First-principles data

| Crystal | Symmetry | Case | Method | Remark | Result |
|---|---|---|---|---|---|
| triclinic In4 O12 Sn3 | P1 | Sn_In, Wyckoff 1a (0.53, 0.29, 0.18), at the chemical potential limit that most favors the defect | r2SCAN with HSE06 band edges | further charges may be stable; Its formation energy is below zero at every Fermi level, so either the crystal takes up this defect in bulk, or a competing phase that would limit it isn't listed | formation energy with Fermi level at valence band top (charge +1) -3.10 eV; formation energy with Fermi level at valence band top (charge 0) -0.36 eV |
| Rb2LaScS4 | P-3m1 | - | DFT-r2SCAN | - | hole mass (harmonic mean over directions) 2.207 m_e |
| triclinic C16H18Cl2N4 | P-1 | - | r2SCAN+rVV10 | - | calculated band gap 3.13 eV |
| tetragonal Cr1 Pt4 Rh4 | I4/mmm | - | DFT-r2SCAN | - | site moments (Cr) 2.59 μB; site moments (Rh) -0.46 μB; site moments (Pt) -0.12 μB |
| cubic As1 Li1 Mg1 Pt1 | F-43m | - | DFT-r2SCAN | - | Poisson's ratio (Hill average) 0.381 |
| orthorhombic Co1 Cr5 Ir6 | Immm | - | DFT-r2SCAN | - | calculated band gap with spin-orbit coupling 0.00 eV |
| rhombohedral Be1 Se7 Zn6 | R3m | - | DFT-PBEsol | - | formation energy -0.67 eV/atom |
| trigonal Hf2 S2 Se5 Sn2 Te1 | P3m1 | 4:4 superlattice | r2SCAN+D3(BJ) | - | volume 25.6 Å³/atom |
| orthorhombic Pt1 Ta2 V1 | Ama2 | - | DFT-r2SCAN | - | largest spin moment within a sphere 0.96 μB; mean spin splitting in the top 1 eV of filled states 0.127 eV; mean spin splitting in the bottom 1 eV of empty states 0.12 eV; largest spin polarisation of a current 26 %; best other order less best altermagnet 2.6 meV per magnetic atom |
| Lu3Ta2N5O2 | I4/mmm | - | SCAN | doubtful: it includes the strain energy of another functional's geometry | formation energy -1.92 eV/atom |
| trigonal La1 Mg1 Pt2 Sc2 | P-3m1 | - | DFT-r2SCAN | - | calculated band gap with spin-orbit coupling 0.00 eV |
| triclinic Na1 P15 | P-1 | - | r2SCAN+rVV10 with HSE06 band edges | - | n type limit below conduction band 0.07 eV |
| delafossite CuInO2 | R-3m | - | HISS | - | lowest optical phonon at the zone centre (negative if imaginary) 128.7 cm⁻¹ |
| orthorhombic Ge3 Ir2 Sr3 | Cmcm | - | DFT-r2SCAN | - | states at the Fermi level 0.49 per eV per atom |
| tetragonal Ca1 Li2 S4 Sn1 | I-42m | - | DFT-r2SCAN | - | energy above hull 40 meV/atom; cohesive energy 3.90 eV/atom; density 2.90 g/cm³; formation energy with spin-orbit coupling -1.363 eV/atom |
| tetragonal Al1 Cu1 Pd1 Zn1 | P4mm | - | DFT-r2SCAN | - | quadrupole coupling size (Cu) 4.93 MHz; highest NQR line (Cu) 2.47 MHz; field gradient Vzz (Zn) -0.65 ×10²¹ V/m²; field gradient's asymmetry (Zn) 0.00; quadrupole coupling size (Zn) 1.91 MHz; highest NQR line (Zn) 0.572 MHz |
| GaAlAsP | R3m | electrons | r2SCAN + SOC | - | Seebeck coefficient at 600 K (doping 1e+18 per cm³) -589 μV/K; Seebeck coefficient at 600 K (doping 1e+19 per cm³) -392 μV/K; Seebeck coefficient at 600 K (doping 1e+20 per cm³) -206 μV/K; Seebeck coefficient at 600 K (doping 1e+21 per cm³) -84 μV/K |
| Ni21Ga2B6 | Fm-3m | - | DFT-r2SCAN | - | field gradient Vzz (Ga) 0.00 ×10²¹ V/m²; field gradient Vzz (B) 0.25 ×10²¹ V/m²; field gradient's asymmetry (B) 0.00; quadrupole coupling size (B) 0.246 MHz; highest NQR line (B) 0.123 MHz |
| monoclinic Pd2 S4 Tl2 U1 | C2/m | - | DFT-r2SCAN | - | sizes of spin moments (with spin-orbit coupling, U) 1.21 μB |
| cubic Fe9 Pd3 Rh4 | Pm-3m | double counting: fixed, bands: r2scan, kelvin: 600 | r2SCAN+DMFT at 600 K with a fixed double counting | - | magnetic ions' share of the states at the poorer edge of the gap by DMFT, taken as 0 if there is no gap or a wide band sets it 0.00 %; mean lasting moment of the Fe atoms by DMFT 2.69 μB |
| YZrSi | P4/nmm | - | DFT-r2SCAN | - | absorption of a small sphere in water (400 to 700 nm) 14 μm²/μm³; absorption of a small sphere in water (700 to 1350 nm) 6.9 μm²/μm³ |
| beta-Si3N4 | P6_3/m | Al_Si-v_N | PBE0 | - | transition level above valence band (+2/0) 1.34 eV; transition level above valence band (0/-1) 3.96 eV; transition level above valence band (-1/-2) 4.31 eV |
| largely disordered AlNi on amorphous ZrO2 with 7 O/nm² between them | - | - | r2SCAN with HSE06 band edges | a learned potential made the glass; doubtful | hole barrier 4.014 eV |
| half-Heusler ZrPtSn | - | - | DFT-r2SCAN | - | bulk over shear modulus 2.08; longitudinal sound speed 4.81 km/s; transverse sound speed 2.61 km/s; mean sound speed 2.91 km/s; Debye temperature 311 K; minimum lattice thermal conductivity 0.72 W/(m K) |
| Rb2LiLuCl6 | Fm-3m | - | r2SCAN+rVV10 | - | field gradient Vzz (Rb) 0.00 ×10²¹ V/m²; field gradient Vzz (Li) 0.00 ×10²¹ V/m²; field gradient Vzz (Lu) 0.00 ×10²¹ V/m²; field gradient Vzz (Cl) 4.43 ×10²¹ V/m²; field gradient's asymmetry (Cl) 0.00; quadrupole coupling size (Cl) 8.75 MHz |
| orthorhombic Bi2 Cu1 S5 Zr1 | Cmc2_1 | - | r2SCAN+rVV10 | - | resistivity times mean free path along worst axis 194 ×10⁻¹⁶ Ω m² |
| monoclinic Bi1 C4 Y8 | C2/m | - | DFT-r2SCAN | - | field gradient Vzz (Bi) 25.0 ×10²¹ V/m²; field gradient's asymmetry (Bi) 0.09; quadrupole coupling size (Bi) 255 MHz; highest NQR line (Bi) 42.5 MHz |
| Y6Se2S3 | P-1 | neutral Y vacancy (next to 3 S and 3 Se), 33-atom cell | DFT-HSE06 | - | density of states within about 0.4 eV of the Fermi level 0.498 states/eV per atom |
| monoclinic Pd1 Pt1 S4 | C2/m | - | r2SCAN+rVV10 shifted to the HSE06 gap | - | calculated onset above band gap 0.44 eV; onset of direct absorption at 10 per μm 1.77 eV; direct absorption at 589 nm 38 per μm; efficiency of an ideal solar cell 0.5 μm thick by direct absorption 20.4 % |
| Sr6YMn(BO3)6 | P-1 | - | DFT-HSE06 | - | calculated band gap 3.03 eV |
| monoclinic Ag2 In1 Sr8 | C2/m | - | DFT-r2SCAN | - | states at the Fermi level per eV per atom of its element (Sr 4d) 0.64; states at the Fermi level per eV per atom of its element (Ag 4d) 0.020; states at the Fermi level per eV per atom of its element (In 5s) 0.019; states at the Fermi level per eV per atom of its element (In 5p) 0.85 |
| orthorhombic Ac4 Au1 Li1 O8 | Cmmm | - | DFT-r2SCAN | - | calculated least direct gap with spin-orbit coupling 1.89 eV |